First-principles data

a study of an altermagnet's splitting in HSE06 (with r²SCAN+U's k-mesh correction) gives MnF2 (No. 60) a mean altermagnetic spin-splitting energy calculated with the HSE06 hybrid functional of 0.029 eV.